[LDA] triclinic ScIn2Ga3Al6P12 in No. 1: unit-cell volume (Z = 1) = 504.6 Å³, volume per atom = 21.03 Å³
[SevenNet-0 (machine-learned potential)] cubic ZrRuFePb in No. 216: unit-cell volume (16 atoms) = 272.0 Å³, volume per atom = 17.00 Å³